Computed values

Q: What does r²SCAN+rVV10 give for ScY₂La₃Te₆ in C2/m?
A: The wavelength (dip in reflectance) is 490 nm and the reflectance (dip in reflectance) is 11 %.